First-principles data

| compound | symmetry | functional | result |
|---|---|---|---|
| BaAgSn2S6 | C2/c | r2SCAN+rVV10 | electric field gradient V_zz at Sn 13.4 ×10²¹ V/m²; asymmetry parameter of the electric field gradient at Sn 0.63 |
| tetragonal CaZnBi2 | P4/nmm, no. 129 | r2SCAN+rVV10 | electric field gradient V_zz at Ca 0.28 ×10²¹ V/m²; asymmetry parameter of the electric field gradient at Ca 0.00; unsigned quadrupole coupling constant (QCC) of Ca 0.278 MHz; highest nuclear quadrupole resonance frequency of calcium 0.060 MHz; electric field gradient V_zz at Zn -1.50 ×10²¹ V/m²; asymmetry parameter of the electric field gradient at Zn 0.00 |
| NaHSeO4 | P21/c | r²SCAN | electric field gradient V_zz at Na -0.26 ×10²¹ V/m²; asymmetry parameter of the electric field gradient at Na 0.47; unsigned quadrupole coupling constant (QCC) of Na 0.656 MHz; highest nuclear quadrupole resonance frequency of sodium 0.340 MHz; electric field gradient V_zz at H 2.79 ×10²¹ V/m²; asymmetry parameter of the electric field gradient at H 0.17 |
| hexagonal Nd3CuGeS7 | P63, no. 173 | r²SCAN | electric field gradient V_zz at Cu 8.30 ×10²¹ V/m²; asymmetry parameter of the electric field gradient at Cu 0.00; unsigned quadrupole coupling constant (QCC) of Cu 44.1 MHz; highest nuclear quadrupole resonance frequency of copper 22.1 MHz; electric field gradient V_zz at Ge -2.34 ×10²¹ V/m²; asymmetry parameter of the electric field gradient at Ge 0.00 |
| Mg17Al11Si | Cm | r²SCAN | electric field gradient V_zz at Si 0.43 ×10²¹ V/m²; asymmetry parameter of the electric field gradient at Si 0.69 |
| Y2NiRhAl | Imm2 | r²SCAN | electric field gradient V_zz at Rh -11.4 ×10²¹ V/m²; asymmetry parameter of the electric field gradient at Rh 0.89; electric field gradient V_zz at Al 2.76 ×10²¹ V/m²; asymmetry parameter of the electric field gradient at Al 0.69; unsigned quadrupole coupling constant (QCC) of Al 9.79 MHz; highest nuclear quadrupole resonance frequency of aluminum 2.73 MHz |
| monoclinic HgFeCl14 | C2, no. 5 | r2SCAN+rVV10 | electric field gradient V_zz at Fe 2.37 ×10²¹ V/m²; asymmetry parameter of the electric field gradient at Fe 0.25 |
| hexagonal LaAgCd | P-6m2, no. 187 | r²SCAN | electric field gradient V_zz at Cd 13.7 ×10²¹ V/m²; asymmetry parameter of the electric field gradient at Cd 0.00 |
| Sc2MgRuC | P4/mmm | r²SCAN | electric field gradient V_zz at C -2.74 ×10²¹ V/m²; asymmetry parameter of the electric field gradient at C 0.00 |
| Sr6Cu2N | P21/c | r²SCAN | electric field gradient V_zz at Cu 2.37 ×10²¹ V/m²; asymmetry parameter of the electric field gradient at Cu 0.28; unsigned quadrupole coupling constant (QCC) of Cu 12.6 MHz; highest nuclear quadrupole resonance frequency of copper 6.38 MHz; electric field gradient V_zz at N 0.66 ×10²¹ V/m²; asymmetry parameter of the electric field gradient at N 0.78 |
| TlCdPaBr6 | P-31c | r2SCAN+rVV10 | electric field gradient V_zz at Tl 5.05 ×10²¹ V/m²; asymmetry parameter of the electric field gradient at Tl 0.00; electric field gradient V_zz at Cd 1.81 ×10²¹ V/m²; asymmetry parameter of the electric field gradient at Cd 0.00; electric field gradient V_zz at Br 12.8 ×10²¹ V/m²; asymmetry parameter of the electric field gradient at Br 0.82 |
| monoclinic In2TiF8 | C2/m, no. 12 | r2SCAN+U+rVV10 | electric field gradient V_zz at In -26.0 ×10²¹ V/m²; asymmetry parameter of the electric field gradient at In 0.50; unsigned quadrupole coupling constant (QCC) of In 485 MHz; highest nuclear quadrupole resonance frequency of indium 79.1 MHz; electric field gradient V_zz at Ti -5.28 ×10²¹ V/m²; asymmetry parameter of the electric field gradient at Ti 0.10 |
| tetragonal Pd5Bi4 | I4/m, no. 87 | r²SCAN | electric field gradient V_zz at Bi -28.3 ×10²¹ V/m²; asymmetry parameter of the electric field gradient at Bi 0.67; unsigned quadrupole coupling constant (QCC) of Bi 289 MHz; highest nuclear quadrupole resonance frequency of bismuth 46.4 MHz |
| K4Y3NpSe8 | R-3m | r2SCAN+rVV10 | electric field gradient V_zz at Y 1.24 ×10²¹ V/m²; asymmetry parameter of the electric field gradient at Y 0.22 |
| orthorhombic strontium cobaltite | Pna21, no. 33 | r2SCAN+U | electric field gradient V_zz at Sr 5.49 ×10²¹ V/m²; asymmetry parameter of the electric field gradient at Sr 0.42; unsigned quadrupole coupling constant (QCC) of Sr 40.5 MHz; highest nuclear quadrupole resonance frequency of strontium 6.66 MHz; electric field gradient V_zz at Co -14.9 ×10²¹ V/m²; asymmetry parameter of the electric field gradient at Co 0.35 |
| orthorhombic Mg5Ge2Bi2 | Cmce, no. 64 | r²SCAN | electric field gradient V_zz at Ge 9.98 ×10²¹ V/m²; asymmetry parameter of the electric field gradient at Ge 0.04; unsigned quadrupole coupling constant (QCC) of Ge 47.3 MHz; highest nuclear quadrupole resonance frequency of germanium 7.88 MHz; electric field gradient V_zz at Bi 55.8 ×10²¹ V/m²; asymmetry parameter of the electric field gradient at Bi 0.11 |
| monoclinic Ca2CoNbO6 | P21/m, no. 11 | r2SCAN+U | electric field gradient V_zz at Co 15.7 ×10²¹ V/m²; asymmetry parameter of the electric field gradient at Co 0.03; unsigned quadrupole coupling constant (QCC) of Co 159 MHz; highest nuclear quadrupole resonance frequency of cobalt 34.1 MHz; electric field gradient V_zz at Nb 4.99 ×10²¹ V/m²; asymmetry parameter of the electric field gradient at Nb 0.19 |
| rhombohedral RaHgO2 | R-3m, no. 166 | r2SCAN+rVV10 | electric field gradient V_zz at Ra 23.2 ×10²¹ V/m²; asymmetry parameter of the electric field gradient at Ra 0.00; electric field gradient V_zz at O 13.5 ×10²¹ V/m²; asymmetry parameter of the electric field gradient at O 0.00; unsigned quadrupole coupling constant (QCC) of O 8.35 MHz; highest nuclear quadrupole resonance frequency of oxygen 2.51 MHz |
| hexagonal BaSr2Ga2Al3 | P63/mmc, no. 194 | r²SCAN | electric field gradient V_zz at Al 0.76 ×10²¹ V/m²; asymmetry parameter of the electric field gradient at Al 0.05; unsigned quadrupole coupling constant (QCC) of Al 2.69 MHz; highest nuclear quadrupole resonance frequency of aluminum 0.807 MHz |
| trigonal FeRh2O6 | P-31m, no. 162 | r2SCAN+U | electric field gradient V_zz at Fe 0.19 ×10²¹ V/m²; asymmetry parameter of the electric field gradient at Fe 0.00; electric field gradient V_zz at Rh 3.26 ×10²¹ V/m²; asymmetry parameter of the electric field gradient at Rh 0.00; electric field gradient V_zz at O -6.76 ×10²¹ V/m²; asymmetry parameter of the electric field gradient at O 0.15 |
| orthorhombic Na2CaRuO4 | Imma, no. 74 | r²SCAN | electric field gradient V_zz at Ca -3.90 ×10²¹ V/m²; asymmetry parameter of the electric field gradient at Ca 0.98; unsigned quadrupole coupling constant (QCC) of Ca 3.85 MHz; highest nuclear quadrupole resonance frequency of calcium 0.740 MHz; electric field gradient V_zz at Ru 7.02 ×10²¹ V/m²; asymmetry parameter of the electric field gradient at Ru 0.04 |
| orthorhombic Na2TlYF8 | Pmmm, no. 47 | r²SCAN | electric field gradient V_zz at Na -0.25 ×10²¹ V/m²; asymmetry parameter of the electric field gradient at Na 0.11; unsigned quadrupole coupling constant (QCC) of Na 0.618 MHz; highest nuclear quadrupole resonance frequency of sodium 0.310 MHz; electric field gradient V_zz at Tl 3.31 ×10²¹ V/m²; asymmetry parameter of the electric field gradient at Tl 0.02 |
| rhombohedral Mg2Co3MnS8 | R-3m, no. 166 | r²SCAN | electric field gradient V_zz at Mg -0.16 ×10²¹ V/m²; asymmetry parameter of the electric field gradient at Mg 0.00; unsigned quadrupole coupling constant (QCC) of Mg 0.776 MHz; highest nuclear quadrupole resonance frequency of magnesium 0.233 MHz; electric field gradient V_zz at Co 2.00 ×10²¹ V/m²; asymmetry parameter of the electric field gradient at Co 0.52 |
| orthorhombic CaAg2GeSe4 | I222, no. 23 | r2SCAN+rVV10 | electric field gradient V_zz at Ge 0.96 ×10²¹ V/m²; asymmetry parameter of the electric field gradient at Ge 0.33; unsigned quadrupole coupling constant (QCC) of Ge 4.53 MHz; highest nuclear quadrupole resonance frequency of germanium 0.748 MHz; electric field gradient V_zz at Se 28.9 ×10²¹ V/m²; asymmetry parameter of the electric field gradient at Se 0.50 |
| hexagonal Sc2TaB6 | P6/mmm, no. 191 | r²SCAN | electric field gradient V_zz at Sc 1.04 ×10²¹ V/m²; asymmetry parameter of the electric field gradient at Sc 0.00; unsigned quadrupole coupling constant (QCC) of Sc 5.53 MHz; highest nuclear quadrupole resonance frequency of scandium 1.18 MHz; electric field gradient V_zz at Ta 15.7 ×10²¹ V/m²; asymmetry parameter of the electric field gradient at Ta 0.00 |
| orthorhombic YAgUS4 | Imma, no. 74 | r2SCAN+rVV10 | electric field gradient V_zz at Ag -1.13 ×10²¹ V/m²; asymmetry parameter of the electric field gradient at Ag 0.87; electric field gradient V_zz at Y 1.60 ×10²¹ V/m²; asymmetry parameter of the electric field gradient at Y 0.49 |
| hexagonal PuZrB4 | P6/mmm, no. 191 | r²SCAN | electric field gradient V_zz at Zr 3.11 ×10²¹ V/m²; asymmetry parameter of the electric field gradient at Zr 0.14; unsigned quadrupole coupling constant (QCC) of Zr 13.2 MHz; highest nuclear quadrupole resonance frequency of zirconium 3.95 MHz; electric field gradient V_zz at B 0.29 ×10²¹ V/m²; asymmetry parameter of the electric field gradient at B 0.20 |
| tetragonal La2Ni4Ge3Sb | P4mm, no. 99 | r²SCAN | electric field gradient V_zz at Sb 18.2 ×10²¹ V/m²; asymmetry parameter of the electric field gradient at Sb 0.00; unsigned quadrupole coupling constant (QCC) of Sb 239 MHz; highest nuclear quadrupole resonance frequency of antimony 71.8 MHz |
| MgCO3·3H2O | P21/c | r2SCAN+rVV10 | electric field gradient V_zz at Mg 0.40 ×10²¹ V/m²; asymmetry parameter of the electric field gradient at Mg 0.72; unsigned quadrupole coupling constant (QCC) of Mg 1.93 MHz; highest nuclear quadrupole resonance frequency of magnesium 0.534 MHz; electric field gradient V_zz at C 2.83 ×10²¹ V/m²; asymmetry parameter of the electric field gradient at C 0.09 |
| Zr5Au3B | P63/mcm | r²SCAN | electric field gradient V_zz at B 0.91 ×10²¹ V/m²; asymmetry parameter of the electric field gradient at B 0.00; unsigned quadrupole coupling constant (QCC) of B 0.893 MHz; highest nuclear quadrupole resonance frequency of boron 0.446 MHz |
| monoclinic RbRhNpS3 | P21/m, no. 11 | r2SCAN+rVV10 | electric field gradient V_zz at Rb -3.27 ×10²¹ V/m²; asymmetry parameter of the electric field gradient at Rb 0.31; unsigned quadrupole coupling constant (QCC) of Rb 10.6 MHz; highest nuclear quadrupole resonance frequency of rubidium 5.37 MHz; electric field gradient V_zz at Rh -6.52 ×10²¹ V/m²; asymmetry parameter of the electric field gradient at Rh 0.64 |